Al2 Ge2 Sr3 (space group Immm, no. 71), (013) facet, top layer Sr, then Al / r2SCAN / outward relaxation of surface Sr atoms relative to the slab center -0.27 angstrom
MgTe (space group P42/mnm), (100) surface, ending in Mg over Te / r²SCAN+rVV10 / outward relaxation of surface Mg atoms relative to the slab center -0.90 angstrom
η-Ta₂N₃, (101) facet, top layer N, then N and N / r2SCAN / outward relaxation of surface N atoms relative to the slab center -0.20 angstrom
Al2 Ru1 (space group Fddd, no. 70), (010) facet, top layer Al, then Ru / r2SCAN / outward relaxation of surface Al atoms relative to the slab center -0.08 angstrom
Lu1 Pt2 Si2 (space group P4/nmm, no. 129), (112) facet, top layer PtSi, then Lu₂Pt₂Si₂ / r2SCAN / outward relaxation of surface Si atoms relative to the slab center -0.05 angstrom / outward relaxation of surface Pt atoms relative to the slab center -0.27 angstrom
SrBiO2Br (space group Cmcm), (130) surface, ending in BiO2Br over Sr / r2SCAN / outward relaxation of surface Br atoms relative to the slab center -0.02 angstrom / outward relaxation of surface O atoms relative to the slab center -0.09 angstrom / outward relaxation of surface Bi atoms relative to the slab center 0.10 angstrom
C1 Si1 Zr3 (space group Cmcm, no. 63), (011) facet, top layer 2 Zr, then Zr / r2SCAN / outward relaxation of surface Zr atoms relative to the slab center -0.14 angstrom
hexagonal Laves phase YOs₂, (101̄1) facet, top layer a half layer of Os, then YOs / r2SCAN / outward relaxation of surface Os atoms relative to the slab center -0.34 angstrom
C4 Sc2 Zr3 (space group C2/m, no. 12), (101) facet, top layer C4 Sc2 Zr3, then C4 Sc2 Zr3 / r2SCAN / outward relaxation of surface C atoms relative to the slab center -0.07 angstrom / outward relaxation of surface Sc atoms relative to the slab center -0.04 angstrom
Ca4ZrN4 (space group P-1), (133) surface, ending in Ca4ZrN4 over Ca4ZrN4 / r2SCAN / outward relaxation of surface Zr atoms relative to the slab center -0.13 angstrom
Sr2Cu3O4Cl2 (space group I4/mmm), (001) surface, ending in half a plane of Cl over Sr / r2SCAN / outward relaxation of surface Cl atoms relative to the slab center -0.27 angstrom
NiCoAsO6 (space group P-31c), (2-1-12) surface, ending in half a plane of NiO2 over 2 O / r2SCAN / outward relaxation of surface O atoms relative to the slab center -0.03 angstrom / outward relaxation of surface Ni atoms relative to the slab center -0.16 angstrom
rammelsbergite (nickel diarsenide), (010) facet, top layer As, then Ni / r2SCAN / outward relaxation of surface As atoms relative to the slab center 0.00 angstrom
CaReO₄Cl·2H₂O (space group Cmcm, no. 63), (130) facet, top layer O (out of ReO₄), then ClH₂, ReO₃ (out of ReO₄) and Ca / r2SCAN / outward relaxation of surface O atoms relative to the slab center 0.07 angstrom
Ge1 Zr3 (space group P4₂/n, no. 86), (001) facet, top layer Zr, then Zr and ZrGe / r2SCAN / outward relaxation of surface Zr atoms relative to the slab center -0.11 angstrom
C₃H₁₂Li₂N₆O₇S (space group C2/c, no. 15), (111̄) facet, top layer H₃O, then Li / r²SCAN+rVV10 / outward relaxation of surface O atoms relative to the slab center -0.04 angstrom
Al1 Be1 La3 S7 (space group P6₃, no. 173), (101̄0) facet, top layer a half layer of Al, then S / r2SCAN / outward relaxation of surface Al atoms relative to the slab center -0.67 angstrom
Li1 O6 Ru1 Sr3 (space group R3̄c, no. 167), (112̄0) facet, top layer 2 Sr, then 2 O / r2SCAN / outward relaxation of surface Sr atoms relative to the slab center -0.20 angstrom
B1 Ir1 Pd1 (space group Fdd2, no. 43), (010) facet, top layer B, then IrPd / r2SCAN / outward relaxation of surface B atoms relative to the slab center -0.61 angstrom
As2 Hg1 K4 (space group R3̄m, no. 166), (101̄4) facet, top layer K, then As / r²SCAN+rVV10 / outward relaxation of surface K atoms relative to the slab center 0.08 angstrom
Rh2O3(II)-type indium(III) oxide, (001) facet, top layer a half layer of O, then O and In / r2SCAN / outward relaxation of surface O atoms relative to the slab center -0.19 angstrom
Au1 Mg1 Sr1 (space group Pnma, no. 62), (101) facet, top layer SrAu, then Sr / r2SCAN / outward relaxation of surface Au atoms relative to the slab center -0.36 angstrom / outward relaxation of surface Sr atoms relative to the slab center 0.05 angstrom
Ca1 O8 P2 Si1 (space group C2/m, no. 12), (112̄) facet, top layer O, then O / r2SCAN / outward relaxation of surface O atoms relative to the slab center -0.18 angstrom
orthorhombic barium disilicide, (100) facet, top layer Ba, then Si, Ba and 3 Si / r2SCAN / outward relaxation of surface Ba atoms relative to the slab center -0.26 angstrom
Al1 O6 Sb1 Zr1 (space group P4₂nm, no. 102), (110) facet, top layer 2 O, then O / r2SCAN / outward relaxation of surface O atoms relative to the slab center 0.01 angstrom
Co1 Fe3 (space group Cmcm, no. 63), (110) facet, top layer FeCo, then 2 Fe / r2SCAN / outward relaxation of surface Co atoms relative to the slab center -0.14 angstrom / outward relaxation of surface Fe atoms relative to the slab center -0.03 angstrom
B2 cesium iodide, (100) facet, top layer a half layer of Cs, then I / r²SCAN+rVV10 / outward relaxation of surface Cs atoms relative to the slab center -0.47 angstrom
Ge2 Ir1 La1 Mn1 (space group I4̄m2, no. 119), (001) facet, top layer a half layer of La, then Ge / r2SCAN / outward relaxation of surface La atoms relative to the slab center -0.36 angstrom
MgZnSe2 (space group R3m), (11-20) surface, ending in MgZnSe2 over MgZnSe2 / r²SCAN+rVV10 / outward relaxation of surface Mg atoms relative to the slab center -0.30 angstrom / outward relaxation of surface Zn atoms relative to the slab center -0.55 angstrom
antifluorite beryllium carbide, (111) facet, top layer Be, then C / r2SCAN / outward relaxation of surface Be atoms relative to the slab center -0.12 angstrom
Cl1 Er1 H2 O2 (space group P2₁/m, no. 11), (101̄) facet, top layer Cl (out of OCl), then Er, O (out of OCl) and H / r²SCAN+rVV10 / outward relaxation of surface Cl atoms relative to the slab center -0.05 angstrom
rock-salt CaSe (space group Fm-3m), (210) surface, ending in CaSe over CaSe / r²SCAN+rVV10 / outward relaxation of surface Ca atoms relative to the slab center -0.15 angstrom / outward relaxation of surface Se atoms relative to the slab center 0.06 angstrom